compound; symmetry; case; theory; remark; result
monoclinic GaHf2Si; P21/m; -; DFT-r2SCAN; metallic, and in good metals electrons carry most of the heat; "electronic thermal conductivity by Wiedemann Franz at 300 K 37 W/(m K); bulk over shear modulus 1.60; longitudinal sound speed 4.99 km/s; transverse sound speed 2.91 km/s; mean sound speed 3.23 km/s; Debye temperature 369 K; minimum lattice thermal conductivity 0.89 W/(m K)"
tetragonal HgF; I4/mmm; -; DFT-r2SCAN; -; r2SCAN gap without the coupling 1.57 eV
Nb2CrPd9; P4/mmm; -; DFT-r2SCAN; -; "states at the Fermi level per eV per atom of its element (Nb 4d) 0.64; states at the Fermi level per eV per atom of its element (Cr 3d) 0.66; states at the Fermi level per eV per atom of its element (Pd 4d) 0.10"
orthorhombic AlNd3S6; Cmc21; -; r2SCAN+rVV10 shifted to the HSE06 gap; -; "refractive index at long wavelengths 2.39; electronic permittivity 5.70; refractive index at 589 nm 2.51; birefringence at long wavelengths 0.050; birefringence at 589 nm 0.065; Abbe number 14"
cubic OsV3N; Pm-3m; -; DFT-r2SCAN; -; "chroma C* 3; lightness L* 79; redness a* 0.00; yellowness b* -3; least plasma energy over polarisations 3.77 eV; ratio of the second-greatest to the greatest of the three principal plasma energies 1"
FePd12Ga3; P4/mmm; -; DFT-r2SCAN; -; magnetic moment 0.0 μB per atom
tetragonal GaInAu2Sr; P4/nmm; -; DFT-r2SCAN; -; "states at the Fermi level per eV per atom of its element (Sr 4d) 0.50; states at the Fermi level per eV per atom of its element (Au 5d) 0.087; states at the Fermi level per eV per atom of its element (In 5s) 0.060; states at the Fermi level per eV per atom of its element (In 5p) 0.62; states at the Fermi level per eV per atom of its element (Ga 4s) 0.056; states at the Fermi level per eV per atom of its element (Ga 4p) 0.48"
orthorhombic AlZnON; Pmc21; substitutional fluorine impurity at the oxygen site, in equilibrium with the phases into which the crystal would decompose; r2SCAN with HSE06 band edges; -; "formation energy with Fermi level at valence band top (charge 0) 2.16 eV; formation energy with Fermi level at valence band top (charge -1) 6.29 eV"
MnFeB2; Amm2; +4.5% biaxial strain in the (001) plane; MACE-MPA-0 (machine-learned potential); -; volume 8 Å³ per atom
orthorhombic AlRhMn4(111) slab; Amm2; -; DFT-r2SCAN; -; surface energy 1.8 J/m²
monoclinic FeCa2SbO6; P21/m; -; r2SCAN+U shifted to the HSE06 gap; -; "refractive index at 589 nm (at 31° from a) 2.04; refractive index at 589 nm (at 31° from c) 2.05; refractive index at 589 nm (along b) 2.12"
CrB-type NiB; -; -; DFT-r2SCAN; -; "reflectance (450 nm) 51 %; reflectance (550 nm) 52 %; reflectance (633 nm) 50 %; reflectance (650 nm) 49 %"